Computed values

| formula | space group | functional | result |
|---|---|---|---|
| Hf2ZrAs (hafnium zirconium arsenide) | Cmcm, no. 63 | DFT-r2SCAN | conventional cell volume (16 atoms) 325.6 Å³ |
| Ca5Bi3Cl | P63/mcm | DFT-r2SCAN | unit cell volume (18 atoms) 529.4 Å³ |
| ZrTa5Mo6 | Immm | DFT-r2SCAN | cell volume V (24 atoms) 405.6 Å³; volume per atom 16.90 Å³ |
| CaLaGe3 (calcium lanthanum germanide) | Cmcm, no. 63 | DFT-r2SCAN | conventional cell volume (Z = 4) 484.0 Å³; volume per atom 24.20 Å³ |
| Mg-Zr-Ir-In compound MgZrIrIn | F-43m, no. 216 | DFT-HSE06 | unit cell volume 284.7 Å³; number of formula units Z 4 |
| MgGdGa | P-62m | DFT-r2SCAN | volume of the unit cell 206.7 Å³; number of formula units Z 3 |
| RbBiF6 | R-3 | DFT-r2SCAN | unit-cell volume (hexagonal axes, 24 atoms) 401.3 Å³ |
| Mg2STe | Pmn2_1, no. 31 | PET-MAD-S 1.6 (machine-learned potential) | volume of the conventional unit cell 221.2 Å³; number of formula units Z 2 |